Simulation summary

Task: estimate the r²SCAN result for tetragonal CaPdF<sub>4</sub> (I-4m2, tetragonal).
Answer: formation energy from the elements -2.70 eV atom⁻¹

Task: estimate the OFR2 result for cubic PtGe<sub>2</sub> (Fm-3m, cubic).
Answer: formation energy from the elements -0.29 eV atom⁻¹

Task: estimate the PET-MAD-S 1.6 (machine-learned potential) result for Cs2PdZnBr6 (I4/mmm).
Answer: formation energy from the elements -1.37 eV atom⁻¹

Task: estimate the optB88-vdW result for Mn3B4 (Immm).
Answer: formation energy from the elements -0.38 eV atom⁻¹
Experimentally, it has a formation enthalpy of -236.4 kJ/mol (orthorhombic, 298 K).

Task: estimate the r²SCAN result for CaLa2PtO6 (P21/c).
Answer: formation energy from the elements -2.78 eV atom⁻¹

Task: estimate the r²SCAN result for tetragonal Ti<sub>12</sub>PdAl<sub>3</sub> (P4/mmm, tetragonal).
Answer: formation energy from the elements -0.26 eV atom⁻¹

Q: What does HSE06 give for Ir2Ni4Al2C (P4/mmm) (remark: doubtful: it includes the strain energy of another functional's geometry)?
A: The formation energy from the elements is -0.43 eV atom⁻¹.

Q: What does vdW-DF3-opt2 give for TiCl4 (P21/c)?
A: The formation energy from the elements is -1.76 eV atom⁻¹.

Q: What does r²SCAN+rVV10 give for C9H7Mo2N7O6 (P-1)?
A: The formation energy from the elements is -0.46 eV atom⁻¹.

Task: estimate the PET-OMat-S (machine-learned potential) result for tetragonal TaV<sub>3</sub>Pd<sub>4</sub> (I4mm, tetragonal).
Answer: formation energy from the elements -0.22 eV atom⁻¹

Task: estimate the r²SCAN result for orthorhombic CaTeO<sub>4</sub> (Pbcn, orthorhombic).
Answer: formation energy from the elements -1.96 eV atom⁻¹

Task: estimate the LDA result for trigonal ZnIn<sub>2</sub>GeO<sub>6</sub> (P-3m1, trigonal) (remark: doubtful: it includes the strain energy of another functional's geometry).
Answer: formation energy from the elements -1.55 eV atom⁻¹